Computed values

hexagonal ZrTa₃P₄ (P6̄m2, no. 187) by r2SCAN -> E_f -1.05 eV/atom